At the r2SCAN+rVV10 level, BaLa3Se4 (P63/mmc) shows an absorption cross section per unit volume of a small sphere in water from 400 to 700 nm of 18 μm²/μm³ and an absorption cross section per unit volume of a small sphere in water from 700 to 1350 nm of 29 μm²/μm³.